First-principles data

Ti4CO (P2/m), fixed Zr4CO cell
functional: PBEsol+DMFT
maximum dynamically screened moment of a d shell in the paramagnetic state: 0.205 μB
max. d-shell μ_inst: 1.612 μB
quasiparticle mass renormalization: 1.277

Ca2Ni2O5 (P4/mmm)
functional: PBEsol+DMFT
maximum dynamically screened moment of a d shell in the paramagnetic state: 0.511 μB
max. d-shell μ_inst: 1.341 μB
quasiparticle mass renormalization: 2.916

TiSn2S3Se3 (P3m1), fixed ZrSn2S3Se3 cell
functional: PBEsol+DMFT
maximum dynamically screened moment of a d shell in the paramagnetic state: 0.047 μB
max. d-shell μ_inst: 1.420 μB

MnCu4Hg5 (P4/mmm), +2.4% (001) biaxial strain, out-of-plane dimension fixed
functional: PBEsol+DMFT
maximum dynamically screened moment of a d shell in the paramagnetic state: 3.715 μB
max. d-shell μ_inst: 3.792 μB

Cu4SSeTe2 (P3m1), +2% biaxial strain in the (10-10) plane
functional: PBEsol+DMFT
maximum dynamically screened moment of a d shell in the paramagnetic state: 0.029 μB
max. d-shell μ_inst: 0.477 μB
quasiparticle mass renormalization: 1.016

NiAg2In4 (R-3m)
functional: PBEsol+DMFT
maximum dynamically screened moment of a d shell in the paramagnetic state: 0.042 μB
max. d-shell μ_inst: 0.958 μB
quasiparticle mass renormalization: 1.076

Fe2Mn2Pd3 (R3m)
functional: PBEsol+DMFT
remark: not the ground state
maximum dynamically screened moment of a d shell in the paramagnetic state: 3.571 μB
max. d-shell μ_inst: 3.730 μB

Ni7Pd9 (I4/mmm)
functional: PBEsol+DMFT
maximum dynamically screened moment of a d shell in the paramagnetic state: 0.710 μB
max. d-shell μ_inst: 1.061 μB

Hf2MoPd (Fm-3m)
functional: PBEsol+DMFT
maximum dynamically screened moment of a d shell in the paramagnetic state: 0.027 μB
max. d-shell μ_inst: 1.680 μB
quasiparticle mass renormalization: 1.045

VGe2 (P6222), +3.6% (11-20) biaxial strain, out-of-plane dimension fixed
functional: PBEsol+DMFT
maximum dynamically screened moment of a d shell in the paramagnetic state: 0.412 μB
max. d-shell μ_inst: 1.972 μB
quasiparticle mass renormalization: 1.376

AgCrTe2 (R-3m)
functional: PBEsol+DMFT
maximum dynamically screened moment of a d shell in the paramagnetic state: 3.398 μB
max. d-shell μ_inst: 3.602 μB

MnFe2Ge3 (Cmmm), Al substituting for Ge (site 2 of 2), 1 in 18
functional: PBEsol+DMFT
maximum dynamically screened moment of a d shell in the paramagnetic state: 2.285 μB
max. d-shell μ_inst: 2.775 μB

MoCo (Pm-3m)
functional: PBEsol+DMFT
remark: not the ground state
maximum dynamically screened moment of a d shell in the paramagnetic state: 1.012 μB
max. d-shell μ_inst: 1.830 μB
quasiparticle mass renormalization: 2.385

NiPtGe4 (P2/m), 1/1 superlattice
functional: PBEsol+DMFT
maximum dynamically screened moment of a d shell in the paramagnetic state: 0.035 μB
max. d-shell μ_inst: 0.987 μB
quasiparticle mass renormalization: 1.036

γ-TiCu (P4/nmm), (110) biaxial strain, ε = -3%
functional: PBEsol+DMFT
maximum dynamically screened moment of a d shell in the paramagnetic state: 0.100 μB
max. d-shell μ_inst: 1.666 μB
quasiparticle mass renormalization: 1.136

Y2Fe3Al (R-3m), Hf substituting for Y, 1 in 8
functional: PBEsol+DMFT
maximum dynamically screened moment of a d shell in the paramagnetic state: 1.251 μB
max. d-shell μ_inst: 2.110 μB